Computed values

CoSeO4·H2O in C2/c, at 300 K; r2SCAN+U; cubic anharmonic force as a percentage of the harmonic force at classical thermal displacements 17
Sr2Co2GeSi in No. 99; GGA-PBEsol; density of electronic states g(E) within roughly 0.2 eV on either side of the Fermi level 0.584 states/eV per atom